PBEsol run on PbO2 (lead dioxide) (space group Pnma) finished: volume of the conventional unit cell = 160.6 Å³, number of atoms in the cell = 12, volume per atom = 13.39 Å³
r2SCAN run on HfS2 (hafnium disulfide) (space group C2/m) finished: unit cell volume (18 atoms) = 406.3 Å³
PBEsol run on InGaSb2 (space group Cm) finished: cell volume V = 396.8 Å³, number of formula units Z = 4
PET-OMAD-S (machine-learned potential) run on Ga3Al2As4P (space group Cm) finished: volume of the unit cell = 445.1 Å³, number of formula units Z = 2
vdW-DF2 run on YNi4GaAl2 (space group R-3m) finished: unit-cell volume (hexagonal axes, Z = 3) = 372.4 Å³
HSE06 run on Mg2BN2Cl (space group P63/mmc) finished: unit cell volume = 161.4 Å³, number of atoms in the cell = 12
r2SCAN run on Ba2SnMo2N4 (space group P21) finished: unit cell volume = 748.1 Å³, number of formula units Z = 4
LDA run on TiB (space group Pnma) finished: unit-cell volume (8 atoms) = 81.22 Å³
PBEsol run on MoNb2W3 (space group P4/mmm) finished: cell volume = 96.90 Å³, number of formula units Z = 1, volume per atom = 16.15 Å³
r2SCAN run on Cs2Ru4AsP3 (space group Amm2) finished: volume of the conventional unit cell = 467.5 Å³, number of formula units Z = 2
WC run on CsCu2Cl3 (space group Cmcm) (remark: doubtful: it relaxed to a cell whose proportions differ from the given one's by over 8%) finished: conventional cell volume = 593.1 Å³, number of atoms in the cell = 24
HSE06+D3 run on AuAlS2 (space group Pccm) finished: cell volume V = 182.0 Å³, number of atoms in the cell = 8, volume per atom = 22.75 Å³
MACE-MPA-0 (machine-learned potential) run on KLiTaNbO6 (space group R3) finished: conventional cell volume (hexagonal axes) = 395.8 Å³, number of atoms in the cell = 30, volume per atom = 13.19 Å³
r2SCAN run on Ca6YS8 (space group Fm-3m) finished: unit cell volume = 1470 Å³, number of formula units Z = 4, volume per atom = 24.50 Å³
r2SCAN run on Li2Al2Se3Te (space group C2) finished: volume of the unit cell = 397.1 Å³, number of atoms in the cell = 16
r2SCAN run on RhPt5 (space group P4/mmm) finished: conventional cell volume = 90.48 Å³, number of atoms in the cell = 6
HISS run on SrMgOTe (space group P63mc) finished: volume of the conventional unit cell (8 atoms) = 196.8 Å³
r2SCAN+D4 run on GaSiTe (space group P63mc) finished: unit cell volume (Z = 4) = 321.4 Å³, volume per atom = 26.78 Å³
PBEsol run on CaMg2La (space group Fm-3m) finished: volume of the unit cell (Z = 4) = 480.9 Å³, volume per atom = 30.06 Å³
SevenNet-l3i5+D3(BJ) (machine-learned potential) run on BaPbTiSnO6 (space group P42/mmc) finished: unit cell volume = 267.2 Å³, number of atoms in the cell = 20
r2SCAN run on CsUO2(NO3)3 (space group R-3c) finished: conventional cell volume (hexagonal axes, Z = 6) = 1586 Å³
r2SCAN run on Hf5In3 (space group P63/mcm) finished: cell volume (Z = 2) = 353.6 Å³
MACE-MPA-0 (machine-learned potential) run on NbRh2CuAl8 (space group Cmmm) finished: cell volume V (24 atoms) = 425.0 Å³
r2SCAN+rVV10 run on Zn2Ni(BF4)2F6 (space group R-3) finished: unit cell volume (hexagonal axes) = 625.3 Å³, number of atoms in the cell = 57